Simulation summary

Cs2HgS (P3m1) by r²SCAN+rVV10 => total spin moment 0.00 μB per formula unit
La2FeAlO6 (P4/mmm) by PBE (remark: doubtful; another spin order may be lower) => total spin moment 2.34 μB per formula unit
MgV4O10 (P-1) by r²SCAN+U => magnetic moment per formula unit 2.00 μB
CoCu2Al7 (I4/mmm) by r2SCAN => magnetic moment per formula unit 0.00 μB
CuPdSbS3 (P212121) by r²SCAN+rVV10 => total magnetic moment 0.00 μB per formula unit
La2MnFeO6 (Fm-3m) by PBE+U (remark: another spin order may be lower) => magnetic moment per formula unit 8.38 μB
PrPdGa (Pnma) by r2SCAN (remark: 4f moments left out) => net magnetic moment 0.00 μB per formula unit
CoAg2Cu3 (P-3m1) by HSE06 (remark: doubtful: the cells may be in different spin or electronic states, so their differences needn't come from the stated change; another spin order may be lower) => total moment μ_tot 1.89 μB per formula unit
Fe3CoRh4 (P4/mmm) by r2SCAN => total spin moment 16.33 μB/formula unit
HoInCl6 (C2) by r²SCAN+rVV10 (remark: 4f moments left out) => total magnetization per formula unit 0.00 μ_B
Mn3Cu2Ag3 (Immm) by r2SCAN (remark: another spin order may be lower) => net magnetic moment 12.84 μB/formula unit
ZrTiAs2 (P63mc) by r2SCAN => net magnetic moment 0.00 μB/formula unit